DFT results

r2SCAN+rVV10 gives LuInO3 (P63cm) a net moment of 0.00 μB per formula unit.